DFT results

## GaAlTe3 (P21/m)
HSE06+D3(BJ) results
cell volume: 295.0 Å³
number of formula units Z: 2

## Rh2ScSr4O9 (P321)
r2SCAN results
volume of the unit cell: 653.3 Å³
number of formula units Z: 3